r2SCAN shifted to the HSE06 gap run on Ba3SrSi2 in Pmc21 finished: refractive index at long wavelengths = 3.88, electronic permittivity = 15.0, refractive index at 589 nm = 3.69, birefringence at long wavelengths = 0.133, birefringence at 589 nm = 0.615, onset of direct absorption at 1 per μm = 0.64 eV
r2SCAN+rVV10 shifted to the HSE06 gap run on Hg2P2Se6 in C2/c finished: refractive index at long wavelengths = 2.91, electronic permittivity = 8.44, refractive index at 589 nm = 3.39, birefringence at long wavelengths = 0.456, birefringence at 589 nm = 0.673, onset of direct absorption at 1 per μm = 2.05 eV
r2SCAN+rVV10 shifted to the HSE06 gap run on (C4H4N2)(C6H2O4Cl2) in #2 finished: refractive index at long wavelengths = 1.86, electronic permittivity = 3.45, refractive index at 589 nm = 1.96, birefringence at long wavelengths = 0.557, birefringence at 589 nm = 0.724, onset of direct absorption at 1 per μm = 2.56 eV
r2SCAN shifted to the HSE06 gap run on AcB2O4Br in P-1 finished: refractive index at long wavelengths = 1.81, electronic permittivity = 3.26, refractive index at 589 nm = 1.83, birefringence at long wavelengths = 0.029, birefringence at 589 nm = 0.029, Abbe number = 48
r2SCAN+U+rVV10 shifted to the HSE06 gap run on CsNaMnCl6 in #149 finished: refractive index at long wavelengths = 1.80, electronic permittivity = 3.23, refractive index at 589 nm = 1.94, birefringence at long wavelengths = 0.002, birefringence at 589 nm = 0.003, onset of direct absorption at 1 per μm = 2.50 eV
r2SCAN+rVV10 shifted to the HSE06 gap run on Rb3Dy2ErS6 in #12 finished: refractive index at long wavelengths = 2.15, electronic permittivity = 4.62, refractive index at 589 nm = 2.25, birefringence at long wavelengths = 0.084, birefringence at 589 nm = 0.106, Abbe number = 16
r2SCAN+rVV10 shifted to the HSE06 gap run on delta-CsPbI3 in Pnma finished: refractive index at long wavelengths = 2.20, electronic permittivity = 4.82, refractive index at 589 nm = 2.33, birefringence at long wavelengths = 0.057, birefringence at 589 nm = 0.075, Abbe number = 12 [experimental value: CsPbI3 (phase not stated): refractive index = 2.46 (at 435 nm)]
r2SCAN shifted to the HSE06 gap run on CaMg2Ti2O7 in #44 finished: refractive index at long wavelengths = 2.02, electronic permittivity = 4.10, refractive index at 589 nm = 2.08, birefringence at long wavelengths = 0.058, birefringence at 589 nm = 0.073, Abbe number = 27
r2SCAN+rVV10 shifted to the HSE06 gap run on Rb2LiUSe4 in #10 finished: refractive index at long wavelengths = 2.36, electronic permittivity = 5.55, refractive index at 589 nm = 2.64, birefringence at long wavelengths = 0.308, birefringence at 589 nm = 0.453, onset of direct absorption at 1 per μm = 1.82 eV
r2SCAN shifted to the HSE06 gap run on ZnMnCr4S8 in #216 finished: refractive index at long wavelengths = 2.78, electronic permittivity = 7.70, refractive index at 589 nm = 3.09, onset of direct absorption at 1 per μm = 2.40 eV, calculated onset above band gap = 0.55 eV, onset of direct absorption at 10 per μm = 2.75 eV
r2SCAN shifted to the HSE06 gap run on BaMg2MnH8 in #164 finished: refractive index at long wavelengths = 1.97, electronic permittivity = 3.87, refractive index at 589 nm = 2.03, birefringence at long wavelengths = 0.014, birefringence at 589 nm = 0.026, Abbe number = 20
r2SCAN+rVV10 shifted to the HSE06 gap run on UOIBr in #7 finished: refractive index at long wavelengths = 2.37, electronic permittivity = 5.64, refractive index at 589 nm = 2.82, birefringence at long wavelengths = 0.202, birefringence at 589 nm = 0.722, onset of direct absorption at 1 per μm = 1.83 eV
r2SCAN+U shifted to the HSE06 gap run on NaNi(SO4)F in #15 finished: refractive index at long wavelengths = 1.61, electronic permittivity = 2.60, refractive index at 589 nm = 1.63, birefringence at long wavelengths = 0.020, birefringence at 589 nm = 0.022, Abbe number = 67
r2SCAN shifted to the HSE06 gap run on strontium selenite in #14 finished: refractive index at long wavelengths = 1.79, electronic permittivity = 3.20, refractive index at 589 nm = 1.82, birefringence at long wavelengths = 0.135, birefringence at 589 nm = 0.144, Abbe number = 43
r2SCAN shifted to the HSE06 gap run on NaAgS2O3·H2O in Pc finished: refractive index at long wavelengths = 1.80, electronic permittivity = 3.22, refractive index at 589 nm = 1.84, birefringence at long wavelengths = 0.040, birefringence at 589 nm = 0.045, Abbe number = 26 [experimental value: NaAgS2O3(H2O) (phase not stated): refractive index = 1.74 (at 589 nm, greatest principal value)]
r2SCAN+U shifted to the HSE06 gap run on MgZn2Mn3O8 in #1 finished: refractive index at long wavelengths = 2.20, electronic permittivity = 4.83, refractive index at 589 nm = 2.32, birefringence at long wavelengths = 0.162, birefringence at 589 nm = 0.180, onset of direct absorption at 1 per μm = 2.58 eV
r2SCAN shifted to the HSE06 gap run on Zr2Ni2InSb in #6 finished: refractive index at long wavelengths = 4.76, electronic permittivity = 22.7, refractive index at 589 nm = 4.51, birefringence at long wavelengths = 0.037, birefringence at 589 nm = 0.190, onset of direct absorption at 1 per μm = 0.52 eV
r2SCAN shifted to the HSE06 gap run on SrCuMg30O32 in #123 finished: refractive index at long wavelengths = 1.66, electronic permittivity = 2.75, refractive index at 589 nm = 1.67, birefringence at long wavelengths = 0.012, birefringence at 589 nm = 0.015, Abbe number = 73
r2SCAN shifted to the HSE06 gap run on K3GaH6 in Cmc21 finished: refractive index at long wavelengths = 1.64, electronic permittivity = 2.70, refractive index at 589 nm = 1.68, birefringence at long wavelengths = 0.004, birefringence at 589 nm = 0.006, Abbe number = 23
r2SCAN shifted to the HSE06 gap run on ErWB4 in #55 finished: refractive index at long wavelengths = 5.34, electronic permittivity = 28.5, refractive index at 589 nm = 3.83, birefringence at long wavelengths = 0.424, birefringence at 589 nm = 0.589, onset of direct absorption at 1 per μm = 0.61 eV
r2SCAN shifted to the HSE06 gap run on Ba2NbSbO6 in #59 finished: refractive index at long wavelengths = 2.15, electronic permittivity = 4.60, refractive index at 589 nm = 2.23, birefringence at long wavelengths = 0.160, birefringence at 589 nm = 0.208, Abbe number = 19
r2SCAN shifted to the HSE06 gap run on RbKPtC2 in #156 finished: refractive index at long wavelengths = 2.52, electronic permittivity = 6.35, refractive index at 589 nm = 2.89, birefringence at long wavelengths = 1.482, birefringence at 589 nm = 2.331, onset of direct absorption at 1 per μm = 1.73 eV
r2SCAN shifted to the HSE06 gap run on Na2In2S3 in #12 finished: refractive index at long wavelengths = 2.28, electronic permittivity = 5.18, refractive index at 589 nm = 2.45, birefringence at long wavelengths = 0.032, birefringence at 589 nm = 0.135, onset of direct absorption at 1 per μm = 2.39 eV
r2SCAN shifted to the HSE06 gap+SOC run on Sr4Al6PoO12 in #217 finished: refractive index at long wavelengths = 1.78, electronic permittivity = 3.18, refractive index at 589 nm = 1.87, onset of direct absorption at 1 per μm = 2.75 eV, calculated onset above band gap = 0.02 eV, onset of direct absorption at 10 per μm = 3.72 eV